calcium aluminum molybdenum oxide Ca2AlMoO6 in P2_1/c; r2SCAN+U; average on-site force constant of Ca 121 N/m; average on-site force constant of Al 278 N/m; average on-site force constant of Mo 553 N/m; average on-site force constant of O 213 N/m
VS in P63/mmc; r2SCAN meta-GGA; average on-site force constant of V 136 N/m; average on-site force constant of S 162 N/m
CdZnSe2 in P3m1; r2SCAN+rVV10; average on-site force constant of Cd 103 N/m; average on-site force constant of Zn 85 N/m; average on-site force constant of Se 129 N/m
α-cristobalite GeO2; r2SCAN meta-GGA; average on-site force constant of Ge 608 N/m; average on-site force constant of O 315 N/m